1. yttrium iridium silicide YIrSi3 [I4mm, tetragonal], holes: r2SCAN+SOC (remark: The undoped crystal's own electrons and holes change the coefficient by 10 μV/K or more up to 10²¹ per cm³ at 300 K, up to 10²¹ at 600 K and up to 10²¹ at 900 K, and the second set's often at heavier doping and lower temperature too. Those values hang on the overlap, and on giving electrons and holes the same relaxation time. HSE06 gives these bands no gap) Seebeck coefficient at 600 K (doping 1e+18 per cm³) 3 μV/K, Seebeck coefficient at 600 K (doping 1e+19 per cm³) 3 μV/K, Seebeck coefficient at 600 K (doping 1e+20 per cm³) 3 μV/K, Seebeck coefficient at 600 K (doping 1e+21 per cm³) 4 μV/K
2. SrYCuTe2S [Cmcm, orthorhombic], conduction-band electrons: r2SCAN+SOC (remark: The undoped crystal's own electrons and holes change the coefficient by 10 μV/K or more up to 10¹⁸ per cm³ at 900 K, and the second set's often at heavier doping and lower temperature too. Those values hang on the gap, and on giving electrons and holes the same relaxation time. r2SCAN usually makes a gap too narrow. HSE06 gives these bands a gap of 1.04 eV) Seebeck coefficient at 600 K (doping 1e+18 per cm³) -493 μV/K, Seebeck coefficient at 600 K (doping 1e+19 per cm³) -300 μV/K, Seebeck coefficient at 600 K (doping 1e+20 per cm³) -126 μV/K
3. beta-InSe [P6_3/mmc, hexagonal], conduction-band electrons: r2SCAN+SOC Seebeck coefficient at 600 K (doping 1e+18 per cm³) -321 μV/K, Seebeck coefficient at 600 K (doping 1e+19 per cm³) -144 μV/K
4. HfCoP [Pnma], electrons: HSE06+SOC Seebeck coefficient at 600 K (doping 1e+18 per cm³) -35 μV/K, Seebeck coefficient at 600 K (doping 1e+19 per cm³) -36 μV/K, Seebeck coefficient at 600 K (doping 1e+20 per cm³) -45 μV/K, Seebeck coefficient at 600 K (doping 1e+21 per cm³) -45 μV/K